First-principles data

## V₃Mo₂ in I4/mmm
vdW-DF3-opt1 results
unit cell volume (Z = 2): 138.7 Å³

## In₃BN₃P in P3m1
HISS results
cell volume V (8 atoms): 115.2 Å³
volume per atom: 14.40 Å³

## TaNbC in P-1
SevenNet-l3i5 (machine-learned potential) results
cell volume V: 85.01 Å³
number of atoms in the cell: 6
volume per atom: 14.17 Å³

## MgYCo₄ in F-43m
PET-OMat-S (machine-learned potential) results
cell volume V: 345.3 Å³
number of formula units Z: 4
volume per atom: 14.39 Å³

## SnGeN₂ in Ima2
GGA-PBEsol results
volume of the unit cell: 220.3 Å³
number of formula units Z: 4
volume per atom: 13.77 Å³

## TaMo₂ in I4/mmm
PET-OMAD-S (machine-learned potential) results
volume of the unit cell (6 atoms): 96.06 Å³

## orthorhombic holmium nickel oxide
r²SCAN results
unit cell volume: 207.4 Å³
number of atoms in the cell: 20

## α-cristobalite GeO2 in P41212
GGA-PBEsol results
cell volume V: 178.3 Å³
number of atoms in the cell: 12

## fluorite-type cobalt disilicide
GGA-PBEsol results
volume of the conventional unit cell (Z = 4): 149.8 Å³
volume per atom: 12.48 Å³

## CZGSe (Cu₂ZnGeSe₄) in Pmn2₁
r²SCAN results
volume of the unit cell (Z = 2): 348.6 Å³
volume per atom: 21.79 Å³

## PbLaO₂Cl in I4mm
r²SCAN results
unit cell volume (10 atoms): 210.6 Å³

## BeCdSi2As4 in I-4
HSE results
unit-cell volume: 340.8 Å³
number of atoms in the cell: 16
volume per atom: 21.30 Å³

## NbW in R-3m
MACE-MPA-0 (machine-learned potential) results
unit cell volume (hexagonal axes): 105.8 Å³
number of formula units Z: 3

## SrRhBi in P2₁/m
r²SCAN results
volume of the unit cell (6 atoms): 180.8 Å³
volume per atom: 30.13 Å³

## Ti₂CoPd₂Si₄ in P-3m1
r²SCAN results
cell volume V: 138.7 Å³
number of formula units Z: 1

## SrRuAlO₆ in P312
GGA-PBEsol results
unit cell volume (9 atoms): 116.0 Å³